Within PBEsol, B2 YAu in Pm-3m is found to have an average linear CTE at room temperature of 13.55 10⁻⁶/K, a Grüneisen parameter at room temperature of 2.116, an isobaric heat capacity at room temperature of 51.14 J/(mol K) and an entropy at 298.15 K of 101.50 J/(mol K).